ScInAlN₃ [P3m1]
functional: DFT-LDA
cell volume per atom: 10.4 A^3/atom

YRhAu₂ [I4/mmm], (100) slab, 8.0 Å thick layer
functional: PET-OMat-S (machine-learned potential)
specific surface energy: 1.40 J m⁻²

Nb₂NiTe₂Se₄ [C2/m]
functional: r2SCAN+rVV10
calculated SOC-corrected band gap: 0.00 eV

Ba₃Ga₂Bi₄ [C2/c]
functional: r2SCAN+rVV10
energy separation ΔE to the next valence band: 0.37 eV

L21 TiPd₂In
functional: DFT (PBEsol)
remark: without LO-TO splitting
maximum zone-center phonon frequency (no LO-TO splitting): 186 1/cm

CsCl-type NdHg
functional: r2SCAN meta-GGA
calculated density: 10.3 g/cm^3

Pd₇Te [Fm3̄m]
functional: r2SCAN meta-GGA
formation energy per atom: -0.12 eV/atom

Hf₇Co₂Bi₂ [Imm2]
functional: r2SCAN meta-GGA
interband ε2 at 0.5 eV: 42
interband ε2 at 0.75 eV: 31
interband ε2 at 1 eV: 31
interband ε2 at 1.25 eV: 23
interband ε2 at 1.5 eV: 21
interband ε2 at 2 eV: 17

Pd₃Au [I4/mmm], (100) slab, 9.8 Å thick layer
functional: HSE06 hybrid DFT
calculated band gap Eg: 0.00 eV

MnGa [Pm3̄m]
functional: HSE06 hybrid DFT
remark: without LO-TO splitting
maximum zone-center phonon frequency (no LO-TO splitting): 175 1/cm

SrCaW2O8 [I-4]
functional: DFT (PBEsol)
remark: doubtful
hole effective mass (harmonic mean over directions): 2.245 m_0

Mg₆Rh [Cmcm]
functional: r2SCAN meta-GGA
mean Bader charge on rhodium atoms: -5.65 e

ZrPdAuGa [F4̄3m], Au-197 Moessbauer spectrometry
functional: r2SCAN meta-GGA
Mössbauer quadrupole splitting of gold: 0.00 mm/s

C₁₄H₁₄N₄O₄ [P1̄], at a pressure of 2 GPa
functional: G0W0+BSE
ground-state direct-exciton binding energy: 2.314 eV
lowest bright exciton energy: 3.075 eV

La8CoIrAu2 [P2/m]
functional: r2SCAN meta-GGA
electronic density of states N(EF) with SO coupling: 1.07 per eV per atom

Ca2La2In2N [I41/amd]
functional: r2SCAN meta-GGA
principal component of the electric field gradient at the nitrogen site: 2.05 ×10²¹ V/m²
quadrupole asymmetry parameter for nitrogen: 0.00
absolute value of eQV_zz/h at the nitrogen nucleus: 1.01 MHz
maximum nitrogen nuclear quadrupole resonance (NQR) frequency: 0.761 MHz